Simulation summary

Task: estimate the a learned potential, on a structure that the potential relaxed and DFT didn't result for Co2MoGe in P63/mmc.
Answer: V_MLIP (MLIP-relaxed geometry, not DFT-relaxed) 12.64 Å^3/atom, formation energy from a machine-learning potential on its own relaxed structure without DFT relaxation -0.074 eV atom⁻¹ and MLP-predicted formation energy with respect to competing phases for a structure relaxed by the MLP only, without DFT 66 meV/atom

Task: estimate the a learned potential, on a structure that the potential relaxed and DFT didn't result for Mn2HfP2 in P-3m1, no. 164.
Answer: V_MLIP (MLIP-relaxed geometry, not DFT-relaxed) 14.94 Å^3/atom, formation energy from a machine-learning potential on its own relaxed structure without DFT relaxation -0.789 eV atom⁻¹ and MLP-predicted formation energy with respect to competing phases for a structure relaxed by the MLP only, without DFT 111 meV/atom